Compound & Symmetry & Method & E_f [eV per atom] \\
\hline
Ga2Al2B2Sb5P & No. 5 & LDA & 0.12 \\
Ru4Ag2Cu5Ni & No. 8 & PBEsol & 0.45 \\